Computed values

According to r2SCAN shifted to the HSE06 gap, Ba2YGaO5 (P21/c, no. 14) has a long-wavelength limit of the optical refractive index n_∞ of 1.89, an optical permittivity ε_opt of 3.57, a refractive index at a wavelength of 589 nm of 1.92, a double refraction at long wavelengths of 0.018, an optical anisotropy Δn (589 nm) of 0.019 and an Abbe no. of 40. According to PBEsol, SrSc3Zn2 (P4/mmm, no. 123) (remark: doubtful) has a bare c-axis plasma frequency ω_p,c of 2.129 eV. According to r2SCAN+rVV10, SrCaHf2O6 (Pmc21, no. 26) has a bulk modulus B of 171 GPa. At the r2SCAN+rVV10 with HSE06 band edges level, a vacancy on the magnesium sublattice (V_{Mg}) in MgCd3Se4 (P-43m, no. 215) (growth conditions most conducive to defect formation) shows an E_form at the VBM (q = +4) of 2.04 eV, an E_form at the VBM (q = +3) of 1.46 eV, an E_form at the VBM (q = +2) of 1.32 eV, an E_form at the VBM (q = 0) of 2.44 eV, an E_form at the VBM (q = -1) of 2.81 eV and an E_form at the VBM (q = -2) of 4.01 eV.